DFT-HSE06 predicts that CsClF2 [P63/mmc, No. 194] has a unit cell volume (Z = 2) of 246.6 Å³.